DFT results

Formula & Space group & Functional & Remark & Result \\
\hline
cubic ZnBe3Te4 & P-43m, cubic & HSE06 & - & cell volume V 191.5 Å³; number of atoms in the cell 8; volume per atom 23.94 Å³ \\
hexagonal NaMg15Hf15VB64 & P6/mmm, hexagonal & r²SCAN & - & cell volume V (96 atoms) 940.8 Å³ \\
orthorhombic Ga4AlSb4As & Imm2, orthorhombic & PBEsol+SOC & - & cell volume V (20 atoms) 549.3 Å³ \\
orthorhombic Al4As3Sb & I2_12_12_1, orthorhombic & PBEsol & - & cell volume V 780.5 Å³; number of formula units Z 4 \\
triclinic Mg4HfN4 & P1, triclinic & r²SCAN & - & cell volume V (54 atoms) 640.4 Å³ \\
rhombohedral Cr3Se4 & R-3, rhombohedral & r²SCAN & - & cell volume V (hexagonal axes, Z = 6) 796.5 Å³ \\
orthorhombic BaRhIn2 & Cmcm, orthorhombic & r²SCAN & - & cell volume V (Z = 4) 419.2 Å³ \\
orthorhombic MnVO4 & Cmcm, orthorhombic & r²SCAN+U & - & cell volume V (24 atoms) 287.8 Å³ \\
α-ZnSO4 & - & PBEsol & - & cell volume V (24 atoms) 274.2 Å³; volume per atom 11.42 Å³ \\
monoclinic V2TaMoC4 & C2/m, monoclinic & r²SCAN & - & cell volume V (16 atoms) 158.0 Å³ \\
B2H6 & P21/c & r²SCAN+rVV10 & - & cell volume V (Z = 2) 139.7 Å³ \\
tetragonal MgZn4O5 & I4/mmm, tetragonal & PBEsol & - & cell volume V 193.7 Å³; number of atoms in the cell 20; volume per atom 9.683 Å³ \\
orthorhombic KAgCO3 & Ibca, orthorhombic & r²SCAN & - & cell volume V (Z = 8) 688.3 Å³ \\
orthorhombic Ti2GeSi3 & C222, orthorhombic & r²SCAN & - & cell volume V (24 atoms) 346.7 Å³ \\
monoclinic BaNbSbO6 & Cm, monoclinic & MACE-MPA-0+D3(BJ) (machine-learned potential) & - & cell volume V (18 atoms) 292.3 Å³ \\
monoclinic CoNi3Al2 & P2/m, monoclinic & HSE06 & doubtful & cell volume V 70.30 Å³; number of atoms in the cell 6 \\